* calcium cyanamide (CaCN2) (C2/m, monoclinic): MACE-MPA-0 (machine-learned potential) volume of the conventional unit cell (8 atoms) 120.4 Å³
* In2Ga2AlN5 (I-4m2): PET-OMAD-S (machine-learned potential) unit cell volume 254.3 Å³, number of formula units Z 2
* CsScO2 (P63/mmc, hexagonal): HSE06 unit cell volume (8 atoms) 128.2 Å³, volume per atom 16.02 Å³
* Be2AlPN4 (P-4m2, tetragonal): HSE06 volume of the conventional unit cell (Z = 1) 67.28 Å³
* Hf2VSnSe8 (P-3m1, trigonal): PBE+D3(BJ) volume of the unit cell (12 atoms) 279.4 Å³
* Sc2AuIn3 (P3m1): r2SCAN cell volume 134.0 Å³, number of formula units Z 1, volume per atom 22.34 Å³
* V2Au (P-1, triclinic): r2SCAN volume of the unit cell (6 atoms) 87.66 Å³, volume per atom 14.61 Å³
* K2Pd2In (P4/nmm, tetragonal): r2SCAN cell volume V (Z = 6) 1188 Å³, volume per atom 39.59 Å³
* Al5GaSi6P6 (Cm, monoclinic): BEEF-vdW unit cell volume (Z = 2) 747.8 Å³, volume per atom 20.77 Å³
* Pb2HfNbO6 (P4mm, tetragonal): PBEsol unit cell volume (Z = 1) 136.2 Å³, volume per atom 13.62 Å³
* ScCrFeSi2 (P4/nmm, tetragonal): r2SCAN unit cell volume 147.1 Å³, number of formula units Z 2
* YInSc4Al2N8 (Cm, monoclinic): PET-MAD-S 1.6 (machine-learned potential) volume of the conventional unit cell (Z = 2) 445.4 Å³, volume per atom 13.92 Å³
* Cs2KTa(O2)4 (I-42m): r2SCAN unit cell volume (Z = 2) 427.2 Å³
* MgCd2O3 (P3m1, trigonal): MS-B86bl unit-cell volume 91.90 Å³, number of atoms in the cell 6
* Sc2InAuSe4 (P2/m, monoclinic): PBEsol conventional cell volume 181.2 Å³, number of atoms in the cell 8, volume per atom 22.65 Å³
* TiMo3 (Cmmm, orthorhombic): PET-MAD-S 1.6 (machine-learned potential) unit cell volume (Z = 2) 126.8 Å³
* hexagonal close-packed lithium: MEAM (force field) unit-cell volume (2 atoms) 42.52 Å³
* Tl4YNp3Se8 (R-3m, rhombohedral): r2SCAN+rVV10 unit-cell volume (hexagonal axes) 1427 Å³, number of formula units Z 3
* LaAuSn (F-43m, cubic): r2SCAN volume of the unit cell 338.3 Å³, number of atoms in the cell 12
* Sc3IrO (Pm-3m, cubic): r2SCAN unit-cell volume (5 atoms) 79.00 Å³
* AlBP2 (R3m, rhombohedral): PET-OMAD-S (machine-learned potential) unit-cell volume (hexagonal axes, Z = 3) 189.3 Å³
* Mg4Ru2IrAu (C2/m, monoclinic): r2SCAN conventional cell volume 244.2 Å³, number of formula units Z 2, volume per atom 15.26 Å³
* B2 LaAg: PBE+D3 cell volume (2 atoms) 55.40 Å³
* tantalum pentoxide (Ta2O5) (Cmmm, orthorhombic): optB86b-vdW volume of the unit cell (Z = 2) 195.8 Å³, volume per atom 13.98 Å³